Within r²SCAN+U, PbNiCr2O8 (P-3m1) is found to have a width of the fully spin-polarized energy window below the VBM of 0.06 eV and a fully spin-polarised energy range at the bottom of the conduction band of 0.01 eV. ordered Sr$_{0.5}$Ca$_{0.5}$YS$_{2}$ (P2/m) was studied in DFT-r2SCAN, where its plasma frequency equals 4.45 eV, its Fermi-surface rms average of v$_{F}$ equals 7.12 ×10⁵ m/s, its ρ$_{0λ}$ product equals 18.3 ×10⁻¹⁶ Ω m², its lowest plasma frequency ω$_{p}$ equals 3.73 eV, its maximum plasma energy ħω_p equals 4.81 eV and its electrical resistivity times electron mean free path (ρ·λ) for transport along the best axis equals 16.0 ×10⁻¹⁶ Ω m².